Computed values

compound; symmetry; method; remark; energy of formation [eV/atom]; lab value
Ag₂ZnGeTe₄; No. 121; r2SCAN+SOC; doubtful: it includes the strain energy of another functional's geometry; -0.19; -
SrLaPdGe₂; No. 12; r2SCAN; -; -0.88; -
Mg3Be2Se4Te; R3m; HSE06; -; -1.00; -
Sn₃GeTe₄; No. 217; r2SCAN+rVV10; -; -0.21; -
MnCo₂Al₃; No. 123; PBEsol; -; -0.49; -
HgGe₂₀Sb₃I₃; No. 223; r2SCAN+rVV10; -; -0.05; -
WGa12; Im-3; PBEsol; -; -0.04; -
La₂Ir₄Ga₃Sn; No. 115; r2SCAN; -; -0.78; -
Co3Zn4; R-3m; SevenNet-l3i5 (machine-learned potential); doubtful: the cells may differ in a second way, such as a distortion that only some of them made, so their differences needn't come from the stated change; -0.01; -
Gd₂Cu(SO₄)₂(TeO₃)₂; No. 2; r2SCAN+U; -; -2.06; -
Fe3Ni5; R3m; PET-OMat-S (machine-learned potential); -; 0.01; -
Hf2ZrRu5B2; P4/mbm; r2SCAN; -; -0.70; -
SrPd₃O₆; No. 65; HSE06; -; -0.90; -
Ti₅Mn₄Cu; No. 123; SOGGA; doubtful: it includes the strain energy of another functional's geometry; -0.25; -
HfNb15V15WO80; Pm; r2SCAN; -; -2.73; -
CoAt₂; No. 122; r2SCAN+rVV10; -; -0.03; -
HfAu₃S₄; No. 215; HSE06; -; -0.44; -
C₁₀H₁₀Cl₂CdN₆O₂; No. 2; HSE06+D3(BJ); doubtful: it includes the strain energy of another functional's geometry; -0.29; -
CsKInCl3; C2/m; r2SCAN+rVV10; -; -1.80; -
VW₃CN₃; No. 187; BEEF-vdW; -; -0.39; -
CdSnSeTe; No. 186; HSE06; doubtful: it includes the strain energy of another functional's geometry; -0.36; -
HfTe₄; No. 124; HSE06; doubtful: it includes the strain energy of another functional's geometry; -0.60; -
lawsonite (CaAl₂Si₂O₇(OH)₂·H₂O); No. 63; HSEsol; -; -2.55; formation enthalpy = -1162.6 kcal/mol for CaAl2Si2O8(H2O)2, or -2.6534 eV/atom (lawsonite)
MgLaAgSi₂; No. 119; r2SCAN; -; -0.51; -